Simulation summary

* In6CN2 (space group C2/m), on the lattice of Sc6CN2: optB88-vdW density of states within about 0.2 eV of the Fermi energy 0.262 states/eV per atom